Computed values

Within r2SCAN+rVV10, an orthorhombic Cr3C2(001)/cubic ScPdSb(100) junction is found to have a shortest interatomic distance across the interface of 2.15 Å and an interface dipole potential of 0.75 eV.
Within r2SCAN+rVV10, a cubic RuAl(100)/tetragonal Ba2SnO4(001) junction is found to have a shortest interatomic distance across the interface of 2.19 Å and an interface dipole potential of 3.09 eV.
P63/mmc NbSe2(0001) on F-43m SiC(110) was studied in r2SCAN+rVV10, where its shortest interatomic distance across the interface equals 2.47 Å and its interface dipole potential equals 0.315 eV.
a rhombohedral Bi(0001)/trigonal Mg4Ta2O9(0001) junction was studied in r2SCAN+rVV10, where its shortest interatomic distance across the interface equals 3.11 Å and its interface dipole potential equals 0.218 eV.
a cubic Cu3TaS4(100)/antiperovskite K3OI(100) junction was studied in r2SCAN+rVV10, where its shortest interatomic distance across the interface equals 1.80 Å.
Within r2SCAN+rVV10, a SiO2(101) [I-42d]/trigonal CaMg2Bi2(10-11) junction is found to have a shortest interatomic distance across the interface of 1.97 Å.
a fcc Pt(111)/β-TeO3(11-20) junction, fit 2 was studied in r2SCAN+rVV10, where its shortest interatomic distance across the interface equals 1.98 Å and its interface dipole potential equals -0.959 eV.
Within r2SCAN+rVV10, a cubic ZnSe(111)A/trigonal AgScSe2(0001) junction is found to have a shortest interatomic distance across the interface of 2.57 Å.
a fcc Au(111)/rhombohedral NaLuS2(0001) junction was studied in r2SCAN+rVV10, where its shortest interatomic distance across the interface equals 2.92 Å and its interface dipole potential equals 2.12 eV.
Within r2SCAN+rVV10, Pnma Ni2Ge(101) on P-3m1 BaMg2P2(0001) is found to have a shortest interatomic distance across the interface of 2.23 Å and an interface dipole potential of 1.70 eV.
R-3m Sb(0001) on R-3m Bi2Se3(0001) was studied in r2SCAN+rVV10, where its shortest interatomic distance across the interface equals 3.57 Å and its interface dipole potential equals -0.67 eV.
a tetragonal TiAl(110)/tetragonal AlInAs2(100) [zincblende (110)] junction was studied in r2SCAN+rVV10, where its shortest interatomic distance across the interface equals 2.60 Å and its interface dipole potential equals -0.19 eV.
Within r2SCAN+rVV10, a cubic CaS(100)/cubic Cu3TaS4(100) junction is found to have a shortest interatomic distance across the interface of 2.18 Å.
Within r2SCAN+rVV10, an orthorhombic Cu2SnTe3(010)/cubic InAs(110) junction is found to have a shortest interatomic distance across the interface of 2.35 Å and an interface dipole potential of -0.299 eV.
I-42d MgGeP2(001) on P4/nmm LaSF(001) was studied in r2SCAN+rVV10, where its shortest interatomic distance across the interface equals 2.14 Å.
Within r2SCAN+rVV10, a B2 PrMg(111)/trigonal SrMg2Bi2(0001) junction is found to have a shortest interatomic distance across the interface of 2.94 Å and an interface dipole potential of -0.693 eV.
Within r2SCAN+rVV10, a hexagonal C(0001)/antiperovskite Na3OCl(100) junction is found to have a shortest interatomic distance across the interface of 3.17 Å and an interface dipole potential of 0.172 eV.
Within r2SCAN+rVV10, a hexagonal Pt2Ge(10-11)/monoclinic HfO2(11-1) junction is found to have a shortest interatomic distance across the interface of 1.82 Å and an interface dipole potential of 0.359 eV.
Within r2SCAN+rVV10, a CsCl-type ThTe(111)/hexagonal WSe2(0001) junction is found to have a shortest interatomic distance across the interface of 3.02 Å and an interface dipole potential of -1.40 eV.
a cubic LaTe(100)/α-CdP2(010) junction was studied in r2SCAN+rVV10, where its shortest interatomic distance across the interface equals 2.71 Å and its interface dipole potential equals -0.523 eV.
Within r2SCAN+rVV10, Fm-3m HfC(100) on Cmc21 BaZnF4(010) is found to have a shortest interatomic distance across the interface of 2.21 Å and an interface dipole potential of 1.27 eV.
Within r2SCAN+rVV10, Fm-3m Pt(100) on P63mc GaN(10-10) is found to have a shortest interatomic distance across the interface of 2.06 Å and an interface dipole potential of 0.677 eV.
a trigonal SiO2(10-10)/hexagonal WS2(0001) junction was studied in r2SCAN+rVV10, where its shortest interatomic distance across the interface equals 2.45 Å.
Within r2SCAN+rVV10, an orthorhombic Fe3C(110)/trigonal BaMg2P2(10-11) junction is found to have a shortest interatomic distance across the interface of 2.28 Å and an interface dipole potential of 2.24 eV.